First-principles data

r2SCAN meta-GGA predicts that AlInLa in Immm has a Re εr at 633 nm wavelength of 2.6 and a dielectric loss factor ε″ at 633 nm wavelength of 16. r2SCAN meta-GGA gives Ti₃Zr in Pmmn a Re εr at 633 nm wavelength of -0.32 and a dielectric loss factor ε″ at 633 nm wavelength of 30. r2SCAN meta-GGA predicts that MgCu5Al2 in P4/mmm has a Re εr at 633 nm wavelength of 0.34 and a dielectric loss factor ε″ at 633 nm wavelength of 7.1. r2SCAN meta-GGA predicts that RhRuLaP₂ in I-4m2 has a Re εr at 633 nm wavelength of 4.2 and a dielectric loss factor ε″ at 633 nm wavelength of 17.